formula  symmetry  functional  result
PtS2 (platinum disulphide)  C2/m  rev-vdW-DF2  conventional cell volume 228.6 Å³; number of formula units Z 4
CoIn2Si2  C2/m  GGA-PBEsol  conventional cell volume (Z = 4) 339.6 Å³
HfGe  F-43m  GGA-PBE  conventional cell volume 228.1 Å³; number of atoms in the cell 8
NaThS2  R-3m  r²SCAN  conventional cell volume (hexagonal axes, Z = 3) 286.4 Å³
MgTi5Co6  Immm  r²SCAN  conventional cell volume 319.7 Å³; number of formula units Z 2
Ti3Nb2  I4/mmm  r²SCAN  conventional cell volume (10 atoms) 177.6 Å³
BiRuO3  Pm-3m  revTPSS  conventional cell volume 61.41 Å³; number of formula units Z 1; volume per atom 12.28 Å³
Y2Zn2TaN5  P1  r²SCAN  conventional cell volume (Z = 6) 804.0 Å³; volume per atom 13.40 Å³
OsAlP  Aea2  r²SCAN+rVV10  conventional cell volume (48 atoms) 685.4 Å³; volume per atom 14.28 Å³
BaBiBS4  C2/m  GGA-PBE  conventional cell volume (Z = 4) 727.2 Å³
MgSnO3 (magnesium metastannate)  R32  SevenNet-0 (machine-learned potential)  conventional cell volume (hexagonal axes, 30 atoms) 351.5 Å³
GaAl2SbAs2  I-4m2  SevenNet-l3i5 (machine-learned potential)  conventional cell volume (Z = 2) 312.6 Å³
LiNbN2  P63/mmc  r²SCAN  conventional cell volume 84.88 Å³; number of formula units Z 2; volume per atom 10.61 Å³
Sc12Cu5Bi  Immm  r²SCAN  conventional cell volume (36 atoms) 749.5 Å³; volume per atom 20.82 Å³
Pd6CoPtNi4  Amm2  PET-OMat-S (machine-learned potential)  conventional cell volume 326.3 Å³; number of formula units Z 2
ZrNi2As2  P-3m1  r²SCAN  conventional cell volume 80.26 Å³; number of atoms in the cell 5
Dy5Ir6Sb6  Im-3m  GGA-PBE  conventional cell volume 717.4 Å³; number of atoms in the cell 34
Fe3Mo  Fm-3m  SevenNet-0 (machine-learned potential)  conventional cell volume (16 atoms) 196.9 Å³
BiNbO4 (bismuth orthoniobate)  Cmmm  PET-OMAD-S (machine-learned potential)  conventional cell volume 168.7 Å³; number of formula units Z 2
Y3Sc2Al3O12 garnet  -  SCAN  conventional cell volume 1867 Å³; number of atoms in the cell 160; volume per atom 11.67 Å³
BeSTe4  I-4  GGA-PBEsol  conventional cell volume (Z = 2) 321.8 Å³; volume per atom 26.81 Å³
K2SiCl6  Fm-3m  r²SCAN  conventional cell volume (36 atoms) 897.2 Å³
TiAl3-type Pd3In  I4/mmm  r²SCAN+rVV10  conventional cell volume (Z = 2) 126.1 Å³
Mo3NbCN3  Amm2  PET-OMat-S (machine-learned potential)  conventional cell volume (16 atoms) 166.4 Å³